{"compound": "Zr3Al", "space_group": "Pm-3m, No. 221", "method": "GGA-PBE", "unit cell volume (4 atoms) [Å³]": 84.04, "volume per atom [Å³]": 21.01}
{"compound": "YNbSi4", "space_group": "I4/mmm, No. 139", "method": "MACE-MPA-0 (machine-learned potential)", "conventional cell volume (Z = 2) [Å³]": 226.0}
{"compound": "α-LiGaO2", "method": "r²SCAN", "volume of the conventional unit cell (hexagonal axes, Z = 3) [Å³]": 105.5}
{"compound": "La6Ir2Se3S", "space_group": "C2/m", "method": "r2SCAN+rVV10", "unit cell volume (24 atoms) [Å³]": 662.2}
{"compound": "MgHgZn2Te4", "space_group": "Fmm2, No. 42", "method": "HSE", "conventional cell volume [Å³]": 1013, "number of formula units Z": 4}
{"compound": "SnSi3", "space_group": "P3m1, No. 156", "method": "PET-MAD-S 1.6 (machine-learned potential)", "cell volume (4 atoms) [Å³]": 94.28, "volume per atom [Å³]": 23.57}
{"compound": "D019 WIr3", "method": "PET-OMAD-S (machine-learned potential)", "unit cell volume [Å³]": 114.3, "number of formula units Z": 2}
{"compound": "BaTa4O6", "space_group": "P4/mmm, No. 123", "method": "SCAN+rVV10", "unit cell volume [Å³]": 141.2, "number of atoms in the cell": 11}